When Ir(SH)Se (P3m1) is calculated with DFT-HSE06, the calculated band gap is 2.36 eV.

We ran r²SCAN+U, at the ground state's structure on orthorhombic sodium gadolinium chloride Na₂GdCl₅ (Pnma) and found that its Ce(III) 5d level depth below E_C (est.) is 0.78 eV.

When O3-NaScO₂ (R3̄m) is calculated with DFT-r2SCAN, the m* of holes parallel to the (001) plane is 1.3 m0 and the m_h* (∥ c) is 7.2 m0.

When orthorhombic hafnium zirconium germanide Hf₂ZrGe₃ (Pnma) is calculated with DFT-r2SCAN, the cell volume per atom is 18.4 Å3/atom.